First-principles data

Formula & Symmetry & Theory & Remark & Calculated conduction band minimum relative to the small hole polaron level, with any spin-orbit correction to E$_g$ [eV] \\
\hline
Sm4(HO2)(SeO3)4(OH)3·4H2O & P1 & derived from HSE06, and from the study of self-trapping (r2SCAN+rVV10, with the carrier's self-interaction removed), with any spin-orbit correction & 4f levels left out & 2.70 \\